Simulation summary

bismuth indium sulfide (BiInS2) (P21/m), (101)-oriented surface | r²SCAN | surface energy: 0.43 J/m2
strontium cobalt oxide (SrCo4O8) (C2/m) | r2SCAN+U | elastic constant (C46): -9.8 GPa
Al4P3As (P3m1) | PBEsol+D3(BJ) | energy of formation: -0.47 eV/atom
intermetallic Pd2Pt6In (C2/m) | r²SCAN | colour CIELAB (L*): 87 | colour CIELAB (a*): 0.00 | colour CIELAB (b*): 4 | colour CIELAB (C*): 4
Sn2P2Se6 (P21/c), holes | HSE06 + spin-orbit coupling | Seebeck coefficient at 600 K (doping 1e+18 per cm³): 654 μV/K | Seebeck coefficient at 600 K (doping 1e+19 per cm³): 456 μV/K | Seebeck coefficient at 600 K (doping 1e+20 per cm³): 264 μV/K | Seebeck coefficient at 600 K (doping 1e+21 per cm³): 104 μV/K
δ-AuSn, dilute Se impurity | r²SCAN (remark: it replaces Sn) | heat of solution at saturation: 0.86 eV | change of volume: -1.8 Å³ per solute atom
sodium bismuth molybdenum fluoride (Na2BiMoF8) (P2/m) | r2SCAN+U | distance to the next valence band of its spin: 0.28 eV
potassium palladium telluride (K2Pd3Te4) (P6222) | HSE06 | volume: 31.0 Å³/atom